Simulation summary

When tetragonal Cs4Rb2MgV2PoO8 (I-4) is calculated with r²SCAN, the cell volume V (36 atoms) is 1011 Å³.
We ran r²SCAN+rVV10 on trigonal Tl2MnO4 (thallium manganese oxide) (P-3m1) and found that its unit-cell volume is 220.8 Å³ and its number of atoms in the cell is 14.
We ran PET-OMat-S (machine-learned potential) on hexagonal RbSr2AsBr2 (P-6m2) and found that its cell volume (Z = 1) is 219.0 Å³.
We ran HSE on monoclinic Ti-Cd compound Ti2Cd (C2/m) and found that its unit-cell volume is 109.4 Å³, its number of atoms in the cell is 6 and its volume per atom is 18.24 Å³.
When MgVRh4Ga2 (P4/mmm) is calculated with r²SCAN, the cell volume is 110.2 Å³ and the number of atoms in the cell is 8.
We ran GGA-PBEsol on L12 Pd3Fe and found that its volume of the conventional unit cell (4 atoms) is 56.25 Å³.
When Ba2Pt4CuIn3 (P-4m2) is calculated with r²SCAN, the unit cell volume (10 atoms) is 234.5 Å³.
We ran r²SCAN on monoclinic Sr-Mg-Sn compound Sr2MgSn2 (C2/m) and found that its unit cell volume is 638.0 Å³, its number of formula units Z is 4 and its volume per atom is 31.90 Å³.
We ran r²SCAN on ZrTiAs2 (P63mc) and found that its volume of the unit cell is 151.0 Å³ and its number of formula units Z is 2.
We ran optB88-vdW on tetragonal Ti-Pd-Cu compound TiPd2Cu (I4/mmm) and found that its unit cell volume is 115.1 Å³, its number of atoms in the cell is 8 and its volume per atom is 14.39 Å³.
When orthorhombic KGaSb4 (potassium gallium antimonide) (Pnma) is calculated with HSE, the unit cell volume (Z = 4) is 802.6 Å³.
When tetragonal Pd-Au-Sn compound Pd9Au2Sn (P4/mmm) is calculated with r²SCAN, the unit cell volume (Z = 1) is 188.0 Å³.
We ran r²SCAN on LaCuMgFeO6 (Pc) and found that its cell volume V is 214.0 Å³ and its number of formula units Z is 2.
When tetragonal GaAl4N5 (gallium aluminum nitride) (I-4) is calculated with PET-OMat-S+D3(BJ) (machine-learned potential), the unit cell volume is 212.9 Å³ and the number of atoms in the cell is 20.
We ran PBE+D3(BJ) on trigonal Sn4SSe5Te2 (P3m1) and found that its volume of the unit cell is 315.9 Å³, its number of formula units Z is 1 and its volume per atom is 26.33 Å³.
We ran r²SCAN+rVV10 on AsOBr (Pbcm) and found that its cell volume (12 atoms) is 275.8 Å³.
We ran r²SCAN+rVV10 on tetragonal Rb2ThI5Cl (I4mm) and found that its unit cell volume is 796.1 Å³, its number of atoms in the cell is 18 and its volume per atom is 44.23 Å³.
We ran GGA-PBEsol on rhombohedral In4Al3P6Sb (R3m) and found that its unit cell volume (hexagonal axes) is 1025 Å³ and its number of atoms in the cell is 42.
We ran r²SCAN+rVV10 on tetragonal Ni5SiAs (P4/mmm) and found that its unit-cell volume (Z = 1) is 80.29 Å³ and its volume per atom is 11.47 Å³.
We ran r²SCAN+rVV10 on weissbergite (thallium antimony sulfide) and found that its cell volume V is 427.4 Å³ and its number of formula units Z is 4.
We ran AM05 on orthorhombic In3PAsSb (Imm2) and found that its cell volume (Z = 2) is 358.9 Å³.
When Mn2CoPtNi4 (Pmm2) is calculated with PET-OMat-S (machine-learned potential), the volume of the unit cell (8 atoms) is 95.22 Å³ and the volume per atom is 11.90 Å³.
When hollandite-type KCr4O8 is calculated with r²SCAN, the conventional cell volume is 279.0 Å³ and the number of formula units Z is 2.
We ran SevenNet-0 (machine-learned potential) on orthorhombic U-Pt compound UPt2 (Cmcm) and found that its cell volume is 232.5 Å³, its number of formula units Z is 4 and its volume per atom is 19.38 Å³.
When Ga3AlSb2As2 (Cm) is calculated with PET-MAD-S 1.6 (machine-learned potential), the cell volume is 415.9 Å³ and the number of formula units Z is 2.
When monoclinic zirconium diselenide (P21/c) is calculated with optB88-vdW, the conventional cell volume (Z = 4) is 284.6 Å³.
We ran HSE on monoclinic CsNaTeBr4Cl2 (C2) and found that its unit cell volume is 732.2 Å³, its number of formula units Z is 2 and its volume per atom is 40.68 Å³.
When hexagonal Ta-Sn compound Ta2Sn (P63/mmc) is calculated with SCAN, the unit cell volume (6 atoms) is 111.2 Å³.
When orthorhombic LaInHgSe3 (lanthanum indium mercury selenide) (Cmcm) is calculated with r²SCAN, the unit cell volume (24 atoms) is 717.2 Å³.
We ran r²SCAN on orthorhombic Ni4SbAs (Imma) and found that its unit cell volume is 328.1 Å³ and its number of atoms in the cell is 24.
We ran HSE on Fe7Pt (Pmmm) and found that its volume of the conventional unit cell is 103.1 Å³ and its number of formula units Z is 1.
When NaLiTeF6 (P312) is calculated with LDA, the unit-cell volume (Z = 1) is 112.0 Å³.